Q: What does DFT-HSE06 give for AgScHfSe4 (P4122)?
A: The unit-cell volume is 707.6 Å³ and the number of formula units Z is 4.